First-principles data

According to HSE, rhombohedral FeO3Sc (R3m) has a calculated band-gap energy of 3.13 eV.

At the GGA-PBEsol level, monoclinic ordered Mg0.4Hg0.4Zn0.2Te(010) (Cm) (film thickness 9.0 Å) shows a surface ionization potential of 5.35 eV.